Simulation summary

monoclinic La8RhCu2 in C2/m; r2SCAN meta-GGA; colour CIELAB (L*): 84; colour CIELAB (a*): -1; colour CIELAB (b*): 6; colour CIELAB (C*): 6
Rb2PdSe2 in Immm; HSEsol; shear modulus (Hill average): 15.02 GPa; Young's modulus (Hill average): 38.88 GPa; Poisson's ratio (Hill average): 0.294; longitudinal speed of sound in a polycrystal: 3.188 km/s; transverse speed of sound in a polycrystal: 1.721 km/s; elastic Debye temperature: 187.2 K
monoclinic Ti4Zn5Ga in C2/m; r2SCAN meta-GGA; formation energy: -0.27 eV/atom
tetragonal CaNiIn5 in P4/mmm; r2SCAN meta-GGA; interband ε2 (3 eV): 11; interband ε2 (5 eV): 4.6
orthorhombic Mo2O4(P2O7) in Pnma, oxygen-site chlorine, 4c site at fractional coordinates (0.05, 0.25, 0.08), growth optimized for forming this defect; r2SCAN with HSE06 band edges; formation energy with Fermi level at valence band top (charge +1): -1.50 eV; formation energy with Fermi level at valence band top (charge 0): 1.19 eV
monoclinic ErAgW2O8 in C2/m, at a temperature of 600 K; r2SCAN meta-GGA; lattice thermal conductivity: 1.1 W/(m K); isotopically pure lattice thermal conductivity: 1.1 W/(m K); lattice thermal conductivity in 100 nm grains: 1.0 W/(m K); lattice thermal diffusivity: 0.36 mm²/s; isochoric heat capacity: 3.04 MJ/(m³ K); heat capacity weighted anharmonic linewidth percent of frequency: 6.3
triclinic Ti19O30 in P1; r2SCAN+U; hole mass (along a): 6.5 m_e
monoclinic Ti3VC2Si2 in Pm; AM05 (remark: doubtful: the average over energy may be far from the value at the Fermi level itself, and can even change the other way); density of states within about 0.2 eV of the Fermi level: 0.567 states/eV per atom
orthorhombic CsOH·2H2O in Pca21, oxygen-site chlorine, lattice site 4a (0.2 0.19 0.69), growth environment most favourable for its incorporation; r2SCAN with HSE06 band edges; formation energy with Fermi level at valence band top (charge +1): -2.40 eV; formation energy with Fermi level at valence band top (charge -1): 6.76 eV
Ta2Si/Si(001), with P segregated at the interface; r2SCAN meta-GGA; interface energy: 1.33 J/m²
monoclinic Ba2MgIn2Sb4 in C2/m; r2SCAN+rVV10; plasma frequency: 3.75 eV; rms Fermi velocity: 8.85 ×10⁵ m/s; resistivity times mean free path: 34.1 ×10⁻¹⁶ Ω m²; lowest plasma frequency: 0.95 eV; highest plasma frequency: 4.63 eV; resistivity times mean free path along best axis: 21.0 ×10⁻¹⁶ Ω m²
trigonal K2Na4PI3 in P-3m1; r2SCAN meta-GGA; shear modulus: 9 GPa; Young's modulus: 22 GPa
Co8NiPd in P4/m; r2SCAN meta-GGA; largest atomic moment: 2.08 μB; magnetisation: 1.69 T; size of the spin polarisation at Fermi level: 69 %; lead of parallel spins over the best other order: 150 meV per magnetic atom
tetragonal WOCl3 in P42/mnm; HSE06 hybrid DFT; sizes of the largest moments within atomic spheres (W): 0.39 μB
rhombohedral AgCu3O2 in R-3m, self-localized electron; r2SCAN meta-GGA (remark: no self-trapped carrier was found); trapping energy: 0.00 eV
cubic Ru2NbIn in Fm-3m, temperature: 300; r2SCAN+rVV10 (remark: without scattering by electrons); lattice thermal conductivity in its best direction at 300 K by the Boltzmann equation in r2SCAN: 21.48 W/(m K); mean lattice thermal conductivity with one isotope of each element at 300 K by the Boltzmann equation in r2SCAN: 24.37 W/(m K); lattice thermal conductivity along a at 300 K by the Boltzmann equation in r2SCAN: 21.48 W/(m K); lattice thermal conductivity along b at 300 K by the Boltzmann equation in r2SCAN: 21.48 W/(m K); lattice thermal conductivity along c at 300 K by the Boltzmann equation in r2SCAN: 21.48 W/(m K)
triclinic ZnFe(CO3)2 in P-1; r2SCAN+U; bulk over shear modulus: 2.60; longitudinal sound speed: 6.85 km/s; transverse sound speed: 3.45 km/s; mean sound speed: 3.87 km/s; Debye temperature: 543 K; minimum lattice thermal conductivity: 1.7 W/(m K)
orthorhombic Rb2PdPt2S4 in Fmmm; r2SCAN+rVV10; electron mass (along c): 0.62 m_e; electron mass (along b): 2.0 m_e; electron mass (along a): 2.5 m_e
tetragonal EuOBr in P4/nmm; r2SCAN+rVV10; layer thickness between outermost nuclei: 5.67 Å; layer strain when freed: -0.8 %; layer spacing in the crystal: 8.07 Å; shortest contact between layers: 3.73 Å
cubic Al4SbAs3 in P-43m, aluminum-site magnesium, defect formation energy minimized over growth conditions; r2SCAN+rVV10 with HSE06 band edges (remark: further charges may be stable); formation energy with Fermi level in mid gap: 0.75 eV
SrCaPo2 in R-3m; r2SCAN+rVV10; electron mass (in the ab plane): 0.36 m_e; electron mass (along c): 0.35 m_e
(10-14) rhombohedral SrZrN2 surface in R-3m, terminated by N over SrZr, from the bulk band edges; HSE06 hybrid DFT; surface ionization energy: 3.32 eV
tetragonal CsAgMgTe2 in I-4m2, -1.5% uniaxial strain parallel to [100]; PBEsol+D3(BJ)-ATM; energy relative to the unstrained cell: 1.049 meV/atom; uniaxial stress, positive in tension: -0.744 GPa
monoclinic Ru2I3Br3 in Pm; r2SCAN+rVV10; reflectance (450 nm): 31 %; reflectance (550 nm): 32 %; reflectance (633 nm): 29 %; reflectance (650 nm): 29 %